Q: What does r²SCAN+D3(BJ) give for In$_2$ScTe$_4$ (C2/m)?
A: The unit-cell volume is 476.0 Å³ and the number of atoms in the cell is 14.

Q: What does r²SCAN+U give for Cu$_3$O$_{16}$P$_4$Sr$_3$ (P2$_1$/c)?
A: The cell volume is 686.9 Å³, the number of formula units Z is 2 and the volume per atom is 13.21 Å³.